First-principles data

Calculations on CaFe₄(PO₄)₄ (No. 2) with HSE06 yield a calculated minimum direct band gap of 1.63 eV. Calculations on Cs₆At₂Br₃ (No. 12) with r2SCAN+rVV10 yield an energy above the hull (EAH) of 62 meV atom⁻¹, a crystallographic density Dx of 3.85 g/cc and a heat of formation with spin-orbit effects included of -1.608 eV atom⁻¹. Calculations on Ca₂Pd₄AuSn₃ (No. 115) with r²SCAN yield an ε2^inter(0.5 eV) of 84, an ε2^inter(0.75 eV) of 45, an ε2^inter(1 eV) of 31, an ε2^inter(1.25 eV) of 24, an ε2^inter(1.5 eV) of 15 and an ε2^inter(2 eV) of 8.4. With r²SCAN, we obtain for Na₃AuS₂ (No. 167) an electric field gradient Vzz at Na of 0.56 ×10²¹ V/m², an EFG asymmetry parameter η at the Na site of 0.24, a Na quadrupolar coupling magnitude of 1.40 MHz, a highest NQR transition frequency for Na of 0.708 MHz, an electric field gradient Vzz at S of 10.1 ×10²¹ V/m² and an EFG asymmetry parameter η at the S site of 0.00. With r²SCAN, we obtain for CoRh3 (P-6m2) a hyperbolic bandwidth of 0.00 eV and a mean imaginary part of the interband dielectric function from 800 to 2500 nm of 84. Calculations on RhAgZn₆ (No. 25) with r²SCAN (remark: metallic, and in good metals electrons carry most of the heat) yield a Pugh's ratio B/G of 2.76, a vl of 4.53 km/s, a vt of 2.24 km/s, an average speed of sound of 2.51 km/s, a Debye temperature (ΘD) of 310 K and a minimum phonon thermal conductivity of 0.86 W/(m K). With r²SCAN, we obtain for ScAl2Ga2N5 (Imm2) (Imm2 order with 40% unlike pairs) a cell volume per atom of 11.6 Å³ per atom. Calculations on HfSe2 on WTe2 with r2SCAN+rVV10 (remark: unreliable, as it has next to no gap) yield an interlayer binding energy of 15.8 meV/Å^2, an interlayer distance d of 3.66 Å and an interface dipole of 0.145 eV. With r²SCAN, we obtain for Co₅Cu₃Al₇Si (No. 160) an incompressibility of 161 GPa. With r²SCAN, we obtain for a (112̄0)-oriented VWTaC₃ surface (No. 156) (slab thickness = 9.2 Å) an E_surf of 2.81 J/m^2. Calculations on In₅As₄Sb (No. 119) (ε_[001] = +0.8%, uniaxial) with GGA-PBEsol yield a lowest zone-centre optic mode frequency (negative when imaginary) of 34.79 cm⁻¹. With r²SCAN, we obtain for MgZrCoRh (No. 99) a bare conduction-electron plasma energy Ep of 2.50 eV, a minimum unscreened plasma energy over polarizations of 1.69 eV, a lowest plasmon energy of 13.15 eV, a solar absorptance of an opaque sample of 45 %, a VLT (10 nm film) of 27 % and a hyperbolic bandwidth of 0.00 eV. With WC, we obtain for Sr₂Bi₃ (No. 71) a near-Fermi-level density of states (DOS, window half-width ≈ 0.2 eV) of 0.450 states/eV per atom. With r2SCAN+rVV10, we obtain for Sr₄SbNTe (No. 63) a ΔHf of -1.39 eV atom⁻¹. Calculations on zinc-blende copper(I) fluoride with LDA yield a ΔHf of -0.82 eV atom⁻¹. Calculations on SrMg₂Au (No. 63) with r²SCAN yield a crystallographic density Dx of 5.28 g/cc, a signed distance to the hull of all other phases (positive above) of -10 meV atom⁻¹, an atomisation energy per atom of 2.66 eV atom⁻¹ and a D(EF) of 0.51 per eV per atom. Calculations on RbCaBr₂F (No. 123) with r2SCAN+rVV10 shifted to the HSE06 gap yield an index of refraction at 589 nm for light polarized perpendicular to the c-axis of 1.70 and a refractive index nc at 589 nm of 1.64. With r²SCAN, we obtain for Zr5Ru6In (Immm) an average QTAIM charge of Zr of 1.58 e, an average QTAIM charge of Ru of -1.37 e and an average QTAIM charge of In of 0.28 e. Calculations on ZrPd₆Sb (No. 123) with optB88-vdW yield a calculated band gap of 0.00 eV. With r²SCAN, we obtain for NbWSe2Te2 (P3m1) (+0.5% biaxial strain in the (0001) plane) a calculated band gap of 0.00 eV. With r²SCAN, we obtain for Ni₂Ga₂Sn (No. 164) a cell volume per atom of 15.2 Å³ per atom. With r2SCAN+rVV10, we obtain for F-43m LiAlGe(110) on R-3m LiRhO2(10-14) a separation work of 2.28 J/m^2, a shortest nearest-neighbor distance across the interface of 1.81 Å and an interface dipole of 0.37 eV. With GGA-PBEsol, we obtain for RbKF₂ (No. 166) a cell volume per atom of 20.2 Å³ per atom. With r2SCAN+rVV10 shifted to the HSE06 gap, we obtain for Ba₂GaTiTe₅ (No. 36) a long-wavelength refractive index of 2.93, a high-frequency dielectric constant of 8.57, an optical constant n at 589 nm of 3.26, a Δn(λ → ∞) of 0.164, a birefringence at a wavelength of 589 nm of 0.264 and a photon energy hν at the 1 per micron onset of direct absorption of 1.19 eV. With r2SCAN+rVV10, we obtain for F-43m GaAs(110) on P63/mmc MoSe2(0001) a separation work of 0.26 J/m^2, a shortest nearest-neighbor distance across the interface of 3.51 Å and an interface dipole of -0.04 eV. With r2SCAN with HSE06 band edges, we obtain for Te on I's site in DyBi2O4I (P4/mmm) (in the growth that favours it most) a formation energy (EF = Eg/2) of 0.32 eV. Calculations on Sr2LaAl9 (R-3m) (on the lattice of Ca2LaAl9) with GGA-PBEsol yield a near-Fermi-level density of states (DOS, window half-width ≈ 0.4 eV) of 0.455 states/eV per atom. With r2SCAN+U, we obtain for AuCrTiMoO₆ (No. 47) a total magnetic moment per atom of 0.00 μB/atom. Calculations on Ca₆Si₂N (No. 225) with r²SCAN yield an electric field gradient Vzz at Ca of -2.68 ×10²¹ V/m², an EFG asymmetry parameter η at the Ca site of 0.00, a Ca quadrupolar coupling magnitude of 2.64 MHz, a highest NQR transition frequency for Ca of 0.566 MHz, an electric field gradient Vzz at Si of 0.00 ×10²¹ V/m² and an electric field gradient Vzz at N of 0.00 ×10²¹ V/m². Calculations on Ti₂Ni₂₁B₆ (No. 225) with r²SCAN yield a cell volume per atom of 9.7 Å³ per atom. With r2SCAN+rVV10, we obtain for SrAt₃ (No. 11) a cell volume per atom of 43.2 Å³ per atom. With r²SCAN, we obtain for AlNb₃O₆ (No. 160) a ΔHf of -2.69 eV atom⁻¹.